Calculated properties

r2SCAN predicts that ScZrCS (P63mc) has a main component Vzz of the EFG tensor at Sc of 0.20 ×10²¹ V/m², a η of the EFG at Sc of 0.00, a magnitude of the Sc quadrupole coupling constant of 1.05 MHz, a position of the highest-frequency peak in the scandium NQR spectrum of 0.224 MHz, a main component Vzz of the EFG tensor at Zr of 0.06 ×10²¹ V/m² and a η of the EFG at Zr of 0.00.
r2SCAN gives GaIn2N3 (P3m1, no. 156) a min. optical phonon freq. at Γ (imag. as negative) of 49.41 cm⁻¹.
rVV10 gives CSe2 (Pa-3, no. 205) a cell volume per atom of 28.9 Å^3/atom.
HSE06 gives Ag2CuS4Si (I-4, no. 82) a calculated Eg (one spin channel) of 2.98 eV.
PBEsol gives Hg2Te3Zn (Immm, no. 71) a min. optical phonon freq. at Γ (imag. as negative) of 21.62 cm⁻¹.
r2SCAN+rVV10 predicts that LaMgTe2 (Amm2) has a formation energy from the elements of -1.38 eV atom⁻¹.
rVV10 gives a sheet of In2Te3 (C2/m) (2 layers) a cleaving energy of 0.34 J/m^2.
r2SCAN+U+rVV10 gives Cl6NaNiTl (P-31c, no. 163) an opposite-spin valence band edge below the VBM of 0.11 eV and an energy of the other spin channel's band edge above the conduction band minimum of 0.04 eV.
r2SCAN+rVV10 with HSE06 band edges gives Sr on the Ag site (Sr_{Ag}) in Ag2CdSe3SiTe (Cm, no. 8) (in the growth regime where the defect forms most readily) a defect formation energy ΔHD,q (q = +1, EF = EV) of 0.74 eV and a defect formation energy ΔHD,q (q = 0, EF = EV) of 1.93 eV.
r2SCAN predicts that CoCuLa3 (P-1, no. 2) has a PDOS(EF) of lanthanum 5d orbitals per eV per atom of La of 0.93, a PDOS(EF) of lanthanum 4f orbitals per eV per atom of La of 0.088, a PDOS(EF) of cobalt 3d orbitals per eV per atom of Co of 0.54 and a PDOS(EF) of copper 3d orbitals per eV per atom of Cu of 0.065.
PBEsol+DMFT predicts that Ge2V (P6_222, no. 180) (+1.2% biaxial strain parallel to (11-20)) has a max. long-lived d moment (PM state) of 0.337 Bohr magnetons, a largest instantaneous d-electron local moment of 1.926 Bohr magnetons and a quasi-particle mass in units of the bare band mass of 1.322.
r2SCAN predicts that Zr2Zn2Ga (Cmmm) has a shear modulus G of 67.2 GPa, a Young's modulus (Y) of 169 GPa, a Poisson's ratio of 0.26, a theoretical density of 7.24 g cm⁻³, a modulus of hydrostatic compression of 115 GPa and a universal anisotropy factor AU of 0.36.
HSE06 predicts that NbTa2W5 (Cmmm, no. 65) (remark: doubtful: it includes the strain energy of another functional's geometry) has a relative energy E_rel (reference: I4/mmm ordering) of 8.405 meV per atom.
r2SCAN+U predicts that a (110) slab of F6NbV (P-1, no. 2) (F termination above F and F, from the bulk band edges) has an E_vac − E_CBM of 4.16 eV.
r2SCAN+rVV10 predicts that EuAg2Te2 (P-3m1) has a valence-band hole effective mass within the ab plane of 1.2 m0 and a hole effective mass along the c axis of 1.7 m0.
r2SCAN+U predicts that Ca6MoO8 (I4/mmm, no. 139) has a critical temperature for antiferromagnetic order of 8.0 K, a mean-field ordering temperature of 11 K, an asymptotic Curie temperature of -13 K, a bandwidth of the spin-wave dispersion of 3.1 meV, a maximum magnon velocity of 2.2 km s⁻¹ and a smallest spin wave velocity of 1.4 km s⁻¹.